ScTaMo4 (F-43m)
functional: optB88-vdW
volume of the unit cell (Z = 4): 419.3 Å³
volume per atom: 17.47 Å³

MnNi10 (C2/m, monoclinic)
functional: PBEsol
unit cell volume (Z = 2): 231.8 Å³